C₁₅H₁₁ClO₄ (space group P2₁)
functional: r2SCAN+rVV10
ΔE_hull: 235 meV atom⁻¹
E_coh: 5.23 eV atom⁻¹
calculated density: 1.56 g/cm3

C₁₇H₁₇NO₄Zn (space group C2)
functional: r2SCAN+rVV10
ΔE_hull: 150 meV atom⁻¹
E_coh: 4.99 eV atom⁻¹
calculated density: 1.58 g/cm3

Sm₂CoScO₆ (space group P2₁/c)
functional: r²SCAN
remark: 4f levels left out
ΔE_hull: 9 meV atom⁻¹
calculated density: 7.21 g/cm3

Sr₂CuO₂F₂ (space group I4/mmm)
functional: r²SCAN
ΔE_hull: 22 meV atom⁻¹
E_coh: 5.04 eV atom⁻¹
calculated density: 5.11 g/cm3